Pa2Os3Si (R-3m) by r²SCAN → colour parameter L* 82, a* coordinate in CIELAB color space 1, colour coordinate b* 0.00, C* (CIELAB color) 1
Hf3AlN (Cmcm), F substituting for N, 1 in 6 by r²SCAN → substitution energy E_sub 0.9 eV